[r2SCAN+U] ilmenite nickel titanate [R-3]: second-order elastic constant C15 = -6.5 GPa